Computed values

Sc<sub>2</sub>AuAl<sub>2</sub> in P4/mbm, No. 127 by DFT-r2SCAN -> nearest neighbours (Al–Al) 2.57 Å, nearest neighbours (Au–Al) 2.57 Å, nearest neighbours (Sc–Al) 2.85 Å
Sr<sub>2</sub>Ir<sub>4</sub>SbAs<sub>3</sub> in P-4m2, No. 115 by DFT-r2SCAN -> nearest neighbours (Ir–As) 2.46 Å, nearest neighbours (Ir–Sb) 2.56 Å, nearest neighbours (Sr–As) 3.29 Å
Ag6ZnSn in P-1 by DFT-r2SCAN -> nearest neighbours (Ag–Zn) 2.72 Å, nearest neighbours (Ag–Sn) 2.86 Å
Mg<sub>2</sub>Pt<sub>4</sub>AlSi<sub>3</sub> in P-4m2, No. 115 by DFT-r2SCAN -> nearest neighbours (Pt–Si) 2.33 Å, nearest neighbours (Pt–Al) 2.50 Å, nearest neighbours (Mg–Pt) 2.95 Å
BaAg<sub>2</sub>MnBr<sub>8</sub> in P-1, No. 2 by r²SCAN+U+rVV10 -> nearest neighbours (Ag–Br) 2.60 Å, nearest neighbours (Mn–Br) 2.65 Å, nearest neighbours (Ba–Br) 3.21 Å
LiRh<sub>2</sub>Si in Fm-3m, No. 225 by DFT-r2SCAN -> nearest neighbours (Li–Rh) 2.49 Å, nearest neighbours (Rh–Si) 2.49 Å
chalconatronite (Na<sub>2</sub>Cu(CO<sub>3</sub>)<sub>2</sub>·3H<sub>2</sub>O) by r²SCAN+rVV10 -> nearest neighbours (H–O) 0.97 Å, nearest neighbours (C–O) 1.25 Å, nearest neighbours (Cu–O) 1.94 Å, nearest neighbours (Na–O) 2.32 Å
Ca<sub>3</sub>Mg<sub>7</sub>Al<sub>2</sub> in R-3m, No. 166 by DFT-r2SCAN -> nearest neighbours (Mg–Al) 2.89 Å, nearest neighbours (Mg–Mg) 3.02 Å, nearest neighbours (Ca–Al) 3.51 Å, nearest neighbours (Ca–Mg) 3.57 Å
Ba2SrZr2O7 in I4/mmm by DFT-r2SCAN -> nearest neighbours (Zr–O) 2.08 Å, nearest neighbours (Ba–O) 2.64 Å, nearest neighbours (Sr–O) 2.91 Å
Ba<sub>2</sub>Cu<sub>6</sub>GaAl in R-3m, No. 166 by DFT-r2SCAN -> nearest neighbours (Cu–Al) 2.39 Å, nearest neighbours (Cu–Ga) 2.52 Å, nearest neighbours (Ba–Cu) 3.22 Å
ScMn<sub>2</sub>Ni<sub>9</sub> in P4/mmm, No. 123 by DFT-r2SCAN -> nearest neighbours (Ni–Ni) 2.49 Å, nearest neighbours (Mn–Ni) 2.50 Å, nearest neighbours (Sc–Ni) 2.54 Å
VRu<sub>6</sub>Si<sub>5</sub> in Cmmm, No. 65 by DFT-r2SCAN -> nearest neighbours (Ru–Si) 2.50 Å, nearest neighbours (V–Ru) 2.55 Å